Compound & Space group & System & Theory & Remark & VBM depth below vacuum [eV] & measured \\
\hline
(10-1) Ba2YCu5S6 surface & C2/m, #12 & Cu-terminated, with 2 S beneath, from the bulk band edges & HSE06 & - & 5.48 & - \\
(011) β-RbMnCl3·2H2O surface & - & Rb-terminated, with Cl beneath, from the bulk band edges & HSE06 & - & 6.73 & - \\
(101) BaCaSn surface & Pnma, #62 & - & r²SCAN+rVV10 & - & 2.63 & - \\
(11-20) Fe4GeO8 surface & P6_3mc, #186 & - & r2SCAN & - & 6.20 & - \\
(001) CsMg4P3 surface & P4/mmm, #123 & - & r2SCAN & - & 2.54 & - \\
(11-2) Ag2CdSnSe3S surface & Cm, #8 & Se-terminated, with Sn, Se and Ag beneath, from the bulk band edges & r²SCAN+rVV10 & - & 5.46 & - \\
(001) EuGeS3 surface & P-1, #2 & terminated by 3 S, with Eu beneath, from the bulk band edges & HSE06 & - & 5.09 & - \\
(001) Li2Cu2TiS4 surface & I-42m, #121 & 22.5 Å slab & r²SCAN+rVV10 & - & 3.86 & - \\
(11-20) Ba3BiN surface & P6_3/mmc, #194 & Ba-terminated, with BaBiN beneath, from the bulk band edges & HSE06 & - & 2.22 & - \\
(11-1) Sr3NiScO6 surface & C2/c, #15 & terminated by 2 Sr, with O beneath, from the bulk band edges & r²SCAN+U & - & 3.03 & - \\
(001) Y2OS2 surface & P2_1/c, #14 & 6.7 Å slab & HSE03 & - & 6.51 & - \\
(010) thallium(III) fluoride surface & Pnma, #62 & 3.5 Å slab & r2SCAN & - & 10.11 & - \\
SrCa4Se5 & C2/m & (31-2) surface, ending in SrCa4Se5 over SrCa4Se5, from the bulk band edges & r²SCAN+rVV10 & - & 4.89 & - \\
(101) CuRhSiS4 surface & Imma, #74 & terminated by a half-occupied layer of Si, with Cu beneath, from the bulk band edges & HSE06 & - & 5.95 & - \\
(111) half-Heusler TiCoAs surface & - & Ti-terminated, with Co beneath, from the bulk band edges & r2SCAN & - & 4.13 & - \\
TlCuZrSe3 & Cmcm & (110) surface, 3.7 Å film & r2SCAN & - & 4.60 & - \\
(110) hafnium oxide surface & Pca2_1, #29 & 10.9 Å slab & HSE06 & - & 6.59 & - \\
(001) AgCd2AlTe4 surface & I-42m, #121 & terminated by a half-occupied layer of Cd, with 2 Te beneath, from the bulk band edges & HSE06 & - & 5.54 & - \\
(001) RbLiBr2 surface & Cmcm, #63 & terminated by a half-occupied layer of Br, with RbLiBr beneath, from the bulk band edges & HSE06 & - & 7.85 & - \\
LiErO2 & I41/amd & (103) surface, ending in Er over O, from the bulk band edges & HSE06 & 4f levels left out & 4.89 & - \\
(110) Sr2As7I surface & P2_13, #198 & - & r2SCAN & - & 4.76 & - \\
SrCaCrF7 & Pnma & (001) surface, ending in Ca over 2 F, from the bulk band edges & HSE06 & - & 6.44 & - \\
(101) ErSF surface & P4/nmm, #129 & S-terminated, with F beneath, from the bulk band edges & r2SCAN & 4f levels left out & 6.65 & - \\
(100) clathrate-I silicon surface & - & terminated by 2 Si, with 4 Si beneath, from the bulk band edges & r2SCAN & - & 5.48 & Si (diamond, Fd-3m): surface ionisation energy 5.3 eV (single crystal, (100) face, clean 2x1 reconstructed surface) \\